Calculated properties

r2SCAN+rVV10 gives Ti2TaS5 (P-3m1, No. 164) a ΔEf of -1.51 eV atom⁻¹.

hybrid DFT (HSE06) gives Sc4As3Te (Cmmm, No. 65) a ΔEf of -1.55 eV atom⁻¹.